Computed values

We ran r²SCAN on AuPtZr$_{2}$ (space group P2$_{1}$/m) and found that its absorption cross section per unit volume of a small sphere in water from 400 to 700 nm is 17 μm²/μm³ and its absorption cross section per unit volume of a small sphere in water from 700 to 1350 nm is 5.3 μm²/μm³.

We ran r²SCAN on In$_{8}$Mg$_{4}$Sr (space group I4/mmm) and found that its absorption cross section per unit volume of a small sphere in water from 400 to 700 nm is 8.2 μm²/μm³ and its absorption cross section per unit volume of a small sphere in water from 700 to 1350 nm is 2.5 μm²/μm³.

We ran r²SCAN on Ru$_{4}$FeV$_{5}$ (space group P4/mmm) and found that its absorption cross section per unit volume of a small sphere in water from 400 to 700 nm is 7.4 μm²/μm³ and its absorption cross section per unit volume of a small sphere in water from 700 to 1350 nm is 4.3 μm²/μm³.

We ran r²SCAN on Ru$_{2}$VSc (space group P4/mmm) and found that its absorption cross section per unit volume of a small sphere in water from 400 to 700 nm is 7.3 μm²/μm³ and its absorption cross section per unit volume of a small sphere in water from 700 to 1350 nm is 2.7 μm²/μm³.